Simulation summary

| formula | space group | system | lab value | theory | remark | result |
|---|---|---|---|---|---|---|
| Ac6AsP5 | C2/m | - | - | r2SCAN+rVV10 | - | mean Ac Bader volume 26.4 Å³; mean As Bader volume 38.0 Å³; mean P Bader volume 36.2 Å³ |
| Al3Mg | I4/mmm | lattice fixed to that of VAl3 | - | r2SCAN | - | lowest zone-center optical phonon frequency (negative if imaginary) 240.8 1/cm |
| Ba4PtTi2O10 | Cmce | interstitial O | - | r2SCAN with HSE06 band edges | further charges may be stable | zero-phonon transition energy for hole capture by the q = -2 defect 1.94 eV; dFC (hole capture, initial charge state -2) 0.78 eV; mean phonon energy Eph for capture of a hole by the -2 charge state 32 meV; lower limit on the Huang–Rhys factor for hole capture by a center of charge -2 24.1; crossing-point barrier for nonradiative multiphonon hole capture by the center in charge state -2 0.44 eV; peak photon energy emitted if hole capture by the -2 charge state is radiative 1.17 eV |
| rock-salt TaC | - | - | bulk modulus 330 GPa (298 K, isothermal) | rev-vdW-DF2 | - | bulk modulus B0 335 GPa |
| quaternary Heusler CoFeMnGe | - | - | - | r2SCAN | - | ħω_p (intraband, unscreened) 2.07 eV; lowest volume plasmon energy Ep 19.91 eV; percentage of solar radiation absorbed by an opaque slab 48 %; light transmittance τv of a 10 nm layer 23 %; mean imaginary part of the interband dielectric function from 800 to 2500 nm 29 |
| Zn5PdZr6 | Immm | - | - | r2SCAN | - | volume scaling exponent of the magnetic moment 5.61; bulk modulus 117 GPa |
| OsLaRb2O6 | Fm-3m | - | - | r2SCAN | - | average volume per atom 15.7 Å3/atom |
| Ga2In4PAs5 | P1 | neutral arsenic self-interstitial, pure-element reservoirs, 36-atom supercell | - | r2SCAN | - | formation energy E_f 2.81 eV |